Simulation summary

Crystal, Space group, Functional, Result
Tl3ScS3, P21/m, r2SCAN+rVV10, volume per atom 26 Å³ per atom
Cl1 Sb1 Te1, "P6_3mc, hexagonal", r2SCAN shifted to the HSE06 gap+SOC, calculated onset–gap separation (E_onset − E_gap) 0.24 eV; energy at which direct absorption first reaches 10 per micrometre 2.21 eV; direct-transition absorption coefficient α(589 nm) 6.9 per μm; limiting efficiency of a 0.5-micrometre-thick solar cell based on the direct absorption spectrum 26.3 %